First-principles data

r2SCAN+rVV10 run on tetragonal GeO2(100) with an orthorhombic BaPd(010) overlayer (remark: this method failed a lab check: work of separation) finished: separation work = 1.12 J/m^2
r2SCAN+rVV10 run on hexagonal LaSeF(0001) with a tetragonal In(101) overlayer (remark: this method failed a lab check: work of separation) finished: separation work = 0.624 J/m^2
r2SCAN+rVV10 run on R-3c LaCuO3(11-20) on Fm-3m TiN(100) finished: separation work = 4.03 J/m^2, shortest nearest-neighbor distance across the interface = 1.74 angstrom, contact potential difference = 3.39 eV
r2SCAN+rVV10 run on cubic GaSb(100) with a cubic SrSe(100) overlayer finished: separation work = 0.617 J/m^2, shortest nearest-neighbor distance across the interface = 2.65 angstrom, interface dipole barrier = -1.44 eV
r2SCAN+rVV10 run on orthorhombic WTe2(001) with a hexagonal PtSb(10-10) overlayer finished: separation work = 0.34 J/m^2, shortest nearest-neighbor distance across the interface = 3.32 angstrom, contact potential difference = -0.03 eV
r2SCAN+rVV10 run on cubic RbCaF3(110) with a tetragonal La2O2Te(103) overlayer finished: separation work = 0.781 J/m^2, shortest nearest-neighbor distance across the interface = 2.32 angstrom, interface dipole barrier = 0.126 eV
r2SCAN+rVV10 run on orthorhombic Sb2S3(100) with a hexagonal TiB2(0001) overlayer (remark: this method failed a lab check: work of separation) finished: separation work = 3.38 J/m^2
r2SCAN+rVV10 run on cubic ZrO2(111) with a trigonal PtTe2(0001) overlayer (remark: this method failed a lab check: work of separation) finished: separation work = 0.331 J/m^2
r2SCAN+rVV10 run on Pmc21 ScAlN2(010) [wurtzite (10-10)] on Pnma Mg2SiO4(010), fit 2 finished: separation work = 2.15 J/m^2, shortest nearest-neighbor distance across the interface = 2.08 angstrom, interface dipole barrier = -0.142 eV
r2SCAN+rVV10 run on trigonal Sm2O2S(01-11) with an orthorhombic Ca3Ti2O7(100) overlayer finished: separation work = 1.12 J/m^2, shortest nearest-neighbor distance across the interface = 2.22 angstrom, interface dipole barrier = -1.46 eV
r2SCAN+rVV10 run on hexagonal WC(10-10) with a tetragonal Zr2Si(001) overlayer finished: separation work = 4.86 J/m^2, shortest nearest-neighbor distance across the interface = 2.27 angstrom, contact potential difference = -1.26 eV
r2SCAN+rVV10 run on P-43n Ag3PO4(110) on Fd-3m CoAl2O4(110) finished: separation work = 1.70 J/m^2, shortest nearest-neighbor distance across the interface = 1.82 angstrom, interface dipole barrier = -1.10 eV
r2SCAN+rVV10 run on rhombohedral MoB2(10-14) with a cubic TbMg(100) overlayer finished: separation work = 3.16 J/m^2, shortest nearest-neighbor distance across the interface = 2.39 angstrom, contact potential difference = -1.93 eV
r2SCAN+rVV10 run on P6/mmm TaB2(10-12) on Pm-3m LaSn3(100) finished: separation work = 2.59 J/m^2, shortest nearest-neighbor distance across the interface = 2.71 angstrom, contact potential difference = -0.37 eV
r2SCAN+rVV10 run on P63/mmc Tl(10-11) on R-3m CdCl2(0001) (remark: this method failed a lab check: work of separation) finished: separation work = 0.272 J/m^2
r2SCAN+rVV10 run on monoclinic ZrSe3(001) with a trigonal La2O3(01-11) overlayer finished: separation work = 0.35 J/m^2, shortest nearest-neighbor distance across the interface = 2.96 angstrom, interface dipole barrier = -0.12 eV
r2SCAN+rVV10 run on rhombohedral SrZrN2(10-14) with a cubic YAg(110) overlayer (remark: this method failed a lab check: work of separation) finished: separation work = 1.49 J/m^2
r2SCAN+rVV10 run on R-3m KPrS2(0001) on Fd-3m Ge(110), fit 2 finished: separation work = 0.257 J/m^2, shortest nearest-neighbor distance across the interface = 3.46 angstrom, interface dipole barrier = -2.31 eV
r2SCAN+rVV10 run on P63/mmc V2GaC(0001) on P63/m Si3N4(0001), fit 2 (remark: this method failed a lab check: work of separation) finished: separation work = 4.31 J/m^2
r2SCAN+rVV10 run on rhombohedral CaGa2As2(10-14) with a cubic BN(110) overlayer finished: separation work = 0.475 J/m^2, shortest nearest-neighbor distance across the interface = 2.44 angstrom, interface dipole barrier = 0.426 eV
r2SCAN+rVV10 run on rhombohedral NaHF2(01-12) with a hexagonal La(0001) overlayer (remark: this method failed a lab check: work of separation) finished: separation work = 0.39 J/m^2
r2SCAN+rVV10 run on Pnna BiNbO4(010) on Cm ScAl3N4(010) [wurtzite (11-20)] finished: separation work = 1.60 J/m^2, shortest nearest-neighbor distance across the interface = 1.89 angstrom, interface dipole barrier = -1.67 eV
r2SCAN+rVV10 run on orthorhombic FeAs2(101) with a cubic ZnTe(100) overlayer finished: separation work = 1.05 J/m^2, shortest nearest-neighbor distance across the interface = 2.36 angstrom, interface dipole barrier = -0.545 eV
r2SCAN+rVV10 run on rhombohedral Bi2Te2S(0001) with a trigonal SrMg2Bi2(0001) overlayer finished: separation work = 0.38 J/m^2, shortest nearest-neighbor distance across the interface = 3.08 angstrom
r2SCAN+rVV10 run on P63/mmc Ru(10-10) on Pca21 ZrO2(100) (remark: this method failed a lab check: work of separation) finished: separation work = 1.71 J/m^2
r2SCAN+rVV10 run on Pd(111)/TiO2(110) (brookite type) (remark: this method failed a lab check: a work of adhesion's change between two substrates) finished: ideal work of separation (W_sep) = 0.97 J/m^2, Wad (capped at 2γ_metal) = 0.97 J/m^2, contact angle = 119 °
r2SCAN+rVV10 run on cubic SrO(100) with a tetragonal CuBS2(101) overlayer finished: separation work = 0.923 J/m^2, shortest nearest-neighbor distance across the interface = 1.90 angstrom, interface dipole barrier = 2.03 eV
r2SCAN+rVV10 run on orthorhombic PtF4(100) with a tetragonal PbTiO3(100) overlayer finished: separation work = 1.09 J/m^2, shortest nearest-neighbor distance across the interface = 1.77 angstrom, interface dipole barrier = -4.50 eV
r2SCAN+rVV10 run on orthorhombic Ge2ON2(110) with a cubic MgCu2(111) overlayer (remark: this method failed a lab check: work of separation) finished: separation work = 2.64 J/m^2
r2SCAN+rVV10 run on cubic LiBr(100) with a trigonal Cs2PtC2(10-10) overlayer finished: separation work = 0.168 J/m^2, shortest nearest-neighbor distance across the interface = 3.46 angstrom, interface dipole barrier = -0.218 eV
r2SCAN+rVV10 run on trigonal AgScSe2(10-14) with an orthorhombic HfGe2(001) overlayer (remark: this method failed a lab check: work of separation) finished: separation work = 1.41 J/m^2
r2SCAN+rVV10 run on cubic BaSnO3(100) with an orthorhombic PdSe2(001) overlayer finished: separation work = 0.683 J/m^2, shortest nearest-neighbor distance across the interface = 2.80 angstrom, interface dipole barrier = -0.512 eV